Calculated properties

Task: estimate the rVV10 result for SnI2 in P3m1 (+2.25% shear strain between [0001] and [1-100]).
Answer: lowest q = 0 optical phonon frequency ν$_{opt}$ (minus sign if imaginary) 14.88 cm-1

Task: estimate the DFT (PBEsol) result for RbKS$_{5}$ in Cm, No. 8 (pressure: 3 GPa).
Answer: lowest q = 0 optical phonon frequency ν$_{opt}$ (minus sign if imaginary) 58.47 cm-1

Task: estimate the PET-OMat-S (machine-learned potential) result for SrCuSn2Si in I4mm (on the lattice of SrPtSn2Si).
Answer: lowest q = 0 optical phonon frequency ν$_{opt}$ (minus sign if imaginary) 77.58 cm-1

Q: What does r2SCAN meta-GGA give for MgP in I4/mmm, No. 139?
A: The lowest q = 0 optical phonon frequency ν$_{opt}$ (minus sign if imaginary) is 104.0 cm-1.

Task: estimate the PET-OMat-S (machine-learned potential) result for MgYRhCu in F-43m.
Answer: lowest q = 0 optical phonon frequency ν$_{opt}$ (minus sign if imaginary) 86.45 cm-1

Q: What does DFT (PBEsol) give for AlHf$_{2}$Ti in P4/mmm, No. 123 (constrained to the HgHf$_{2}$Ti lattice)?
A: The lowest q = 0 optical phonon frequency ν$_{opt}$ (minus sign if imaginary) is 83.44 cm-1.

Q: What does DFT (PBEsol) give for MgCd$_{4}$O$_{5}$ in I$\bar{4}$, No. 82?
A: The lowest q = 0 optical phonon frequency ν$_{opt}$ (minus sign if imaginary) is 77.19 cm-1.

Task: estimate the r2SCAN meta-GGA result for InAl$_{3}$P$_{2}$As$_{2}$ in Amm2, No. 38 (+2.4% axial strain in the [100] direction).
Answer: lowest q = 0 optical phonon frequency ν$_{opt}$ (minus sign if imaginary) 60.14 cm-1, average κ$_{L}$ at 300 K 28.25 W/(m K) and lattice thermal conductivity (κ$_{xx}$ + κ$_{yy}$ + κ$_{zz}$)/3 at 300 K with one isotope per element 28.30 W/(m K)

Q: What does DFT (PBEsol) give for hexagonal niobium diboride (-0.8% (10$\bar{1}$0) biaxial strain)?
A: The lowest q = 0 optical phonon frequency ν$_{opt}$ (minus sign if imaginary) is 439.4 cm-1.

Task: estimate the PET-OMAD-S (machine-learned potential) result for SrPt$_{2}$ZnCd in I$\bar{4}$m2, No. 119.
Answer: lowest q = 0 optical phonon frequency ν$_{opt}$ (minus sign if imaginary) 64.98 cm-1

Q: What does r2SCAN meta-GGA give for Pb$_{6}$CdSe$_{7}$ in I4/mmm, No. 139?
A: The lowest q = 0 optical phonon frequency ν$_{opt}$ (minus sign if imaginary) is -52.57 cm-1.

Task: estimate the r2SCAN meta-GGA result for MoSi2-type Au2Al in I4/mmm (+1% biaxial strain in the (001) plane).
Answer: lowest q = 0 optical phonon frequency ν$_{opt}$ (minus sign if imaginary) 87.99 cm-1